Computed values

[PET-OMat-S (machine-learned potential)] Pd3Cu3Sn2 (No. 160): conventional cell volume (hexagonal axes) = 373.2 Å³, number of atoms in the cell = 24
[DFT (PBEsol)] La2Rh5B4 (No. 69): conventional cell volume (44 atoms) = 612.9 Å³
[DFT (PBEsol)] Cu12Sn3Sb (No. 25): conventional cell volume (16 atoms) = 222.9 Å³
[DFT (PBE)] Al3P2As (P3m1): conventional cell volume = 130.3 Å³, number of formula units Z = 1